r2SCAN+rVV10 run on monoclinic ordered SrSe0.25S0.75 [C2/m], evaluated at temperature T = 600 K finished: frequency below which phonons contribute 50% of κ_L = 60 cm^-1, frequency below which phonons contribute 90% of κ_L = 122 cm^-1
HSE06 + SOC run on rhombohedral La6MoO12 (lanthanum molybdenum oxide) [R-3], valence-band holes (remark: The holes are so heavy that they may hop rather than move in bands, which the calculation assumes) finished: Seebeck coefficient S at T = 900 K and doping concentration 1e+18 cm⁻³ = 847 μV/K, Seebeck coefficient S at T = 900 K and doping concentration 1e+19 cm⁻³ = 649 μV/K, Seebeck coefficient S at T = 900 K and doping concentration 1e+20 cm⁻³ = 450 μV/K, Seebeck coefficient S at T = 900 K and doping concentration 1e+21 cm⁻³ = 250 μV/K
HSE06 hybrid DFT run on hexagonal CaAuAs (calcium gold arsenide) [P-6m2], ε = +4.5% along [1-100], all other strain components zero finished: DOS within ~0.2 eV of E_F = 0.159 states/eV per atom, average band velocity magnitude at E_F = 4.137 10⁵ m/s, total energy per atom referenced to zero strain = 19.25 meV/atom, uniaxial stress σ (positive in tension) = 5.608 GPa
r2SCAN meta-GGA run on monoclinic Na2AuNpO6 (sodium gold neptunium oxide) [C2/m] finished: volume per atom = 14.2 Å3/atom
r2SCAN meta-GGA run on Ba2LuGaSnO3 [P4/nmm], (201) surface finished: γ_surf = 0.73 J m⁻²
r2SCAN+rVV10 with HSE06 band edges run on rhombohedral Bi6TeO12 [R-3], V_O center, 18f (0.04, 0.2, 0.39), growth conditions giving the lowest defect formation energy (remark: further charges may be stable) finished: defect formation energy of the +2 charge state for E_F at the valence band edge = -2.35 eV, defect formation energy of the +1 charge state for E_F at the valence band edge = -0.01 eV, defect formation energy of the 0 charge state for E_F at the valence band edge = 1.77 eV
r2SCAN meta-GGA run on orthorhombic intermetallic V6MoIr [Amm2] finished: calculated band gap in the presence of spin-orbit coupling = 0.00 eV
HSE06 hybrid DFT run on rhombohedral BeCd3S2Te2(11-20) surface [R3m], film thickness 8.4 Å finished: γ_surf = 0.23 J m⁻²
BLYP run on hexagonal intermetallic Ce7Ni3 [P6_3mc] finished: magnetic moment = 0.43 μ_B/atom
r2SCAN+U run on Na2UPuBr8 [P2/m] finished: per-atom electron population of the occupied U(6d) states = 1.7, per-atom electron population of the occupied U(5f) states = 3.2, normalized first moment of the occupied U 5f projected density of states about the VBM = -0.21 eV, per-atom electron population of the occupied Pu(6d) states = 1.8, per-atom electron population of the occupied Pu(5f) states = 5.3, normalized first moment of the occupied Pu 5f projected density of states about the VBM = -1.88 eV
r2SCAN meta-GGA run on tetragonal intermetallic ZnGa3Al12 [P4/mmm] finished: G-modulus = 29.5 GPa, Young's modulus E = 79.3 GPa, Poisson's ratio = 0.34, mass density = 3.88 g cm⁻³, B = 84.1 GPa, A_U = 0.05
r2SCAN+rVV10 with HSE06 band edges run on R-3m PtCoO2(01-12) on Fd-3m ZnGa2O4(110) (remark: this method failed a lab check: a barrier's change between two metals on one substrate) finished: n-type barrier height = 1.66 eV, p-type barrier height = 2.76 eV
r2SCAN meta-GGA run on triclinic C12H17BrO2 [P-1] finished: r2SCAN band gap before spin-orbit correction = 3.12 eV
r2SCAN shifted to the HSE06 gap run on tetragonal ordered LaOI0.5Cl0.5 [P4mm] finished: n(0) = 2.03, high-frequency dielectric constant ε_∞ = 4.12, refractive index at a wavelength of 589 nm = 2.07, static electronic birefringence = 0.046, refractive-index anisotropy at 589 nm = 0.048, Abbe value = 33
r2SCAN meta-GGA run on tetragonal intermetallic ZnAl8 [I4/mmm] finished: average Bader volume of Zn = 17.3 Å³, average Bader volume of Al = 15.6 Å³
r2SCAN+rVV10 run on a-Zn0.56Ge0.22Ga0.14Zr0.08Ox (remark: a learned potential made the glass) finished: ρ = 5.144 g cm⁻³, elastic modulus = 88.874 GPa, mean cationic coordination number ⟨CN⟩ = 4.518, mean bond length ⟨d⟩ = 1.945 Å, ΔE_f = -1.891 eV/atom
HSE06 hybrid DFT run on Zr2WMo3 [R-3m], neutral W-on-Mo antisite, 24-atom cell finished: DOS within ~0.4 eV of E_F = 0.415 states/eV per atom
r2SCAN meta-GGA run on CoGe2 [Cmce], Ge 3d core level, reference: germanium, in space group 227 finished: core-level binding energy referenced to the Fermi level = 28.87 eV, binding energy shift ΔE_B = -0.49 eV, initial-state core-level shift = -0.11 eV, screening contribution to the core-level shift = -0.38 eV
r2SCAN meta-GGA run on rhombohedral Li7NpO6 (lithium neptunium oxide) [R3] finished: electron effective mass m_n* (density of states) = 23 m₀, effective density of states for electrons at T = 300 K = 2.8e+21 cm^-3, energy separation to the next conduction band of the same spin = 0.00 eV, energy distance to the bottom of the conduction band of opposite spin = 0.53 eV, hole mass = 19 m₀, hole DOS effective mass = 18 m₀
HSE06 hybrid DFT run on kyanite (Al2SiO5) [P-1], Al on Si's site, site 2i at 0.31 0.29 0.67 (remark: further charges may be stable) finished: ZPL (e⁻ capture at q = 0) = 6.69 eV, relaxation energy for electron capture in charge state 0 = 1.53 eV, mean phonon energy ħω for electron capture at q = 0 = 76 meV, Huang–Rhys factor S (lower bound, electron capture, q = 0) = 20.0, classical barrier for electron capture by multiphonon emission at a center of charge 0 = 4.35 eV, PL band maximum ħω_max for radiative capture of a CBM electron in charge state 0 = 5.16 eV
r2SCAN meta-GGA run on monoclinic intermetallic Pt5In [C2/m] finished: volume per atom = 15.9 Å3/atom
vdW-DF2 run on NiGaSi2O6 [R3], R3 order with 23% unlike pairs finished: highest spin magnetic moment among all atomic sites = 1.524 μ_B
r2SCAN+rVV10 with HSE06 band edges run on Ag2CdSnSe3S [Cm], S vacancy (remark: further charges may be stable) finished: zero-phonon energy for hole capture at a centre of charge +1 = 0.50 eV, relaxation energy E_rel (hole capture, initial charge +1) = 0.17 eV, mean phonon energy ħω for hole capture at q = +1 = 14 meV, lower bound on the HR factor for hole capture at charge +1 = 12.2, classical NMP hole-capture barrier (initial charge state +1) = 0.16 eV, photoluminescence peak energy for radiative recombination of a valence-band hole with the defect in charge state +1 = 0.33 eV
DFT (PBEsol) run on Ca2HfVSb4 [P2/m], on the lattice of Ca2HfZrSb4 (remark: without LO-TO splitting) finished: highest phonon wavenumber at q = 0 (without LO–TO splitting) = 194 cm^-1